DFT results

tetragonal MnCl₂ (space group #122), double counting: following, kelvin: 600 / PBEsol+DMFT at 600 K, paramagnetic / gap of the paramagnet by DMFT 5.1 eV / paramagnet's largest lasting local moment along one axis by DMFT 4.9 μB / largest instantaneous local moment along one axis by DMFT 4.87 μB
trigonal Ba₅Mo₂Tc₂O₁₅ (space group #164) / r²SCAN+U / density 6.64 g/cm³